First-principles data

DFT-r2SCAN run on CoPt2Zn in #47 finished: volume-normalised absorption cross-section of a small spherical particle in water over 400–700 nm = 13 μm²/μm³, volume-normalised absorption cross-section of a small spherical particle in water over 700–1350 nm = 5.6 μm²/μm³
DFT-r2SCAN run on Ca4Au3Bi in #139 finished: g(EF) = 0.42 per eV per atom
DFT-r2SCAN run on La2PtSi3 in #191 finished: L* = 75, CIELAB a* = 0.00, colour coordinate b* = 2, CIE 1976 a,b chroma = 2
DFT-r2SCAN run on NbRh3 in Pm-3m, -3% biaxial strain in the (111) plane (remark: doubtful) finished: strain energy per atom = 54.02 meV per atom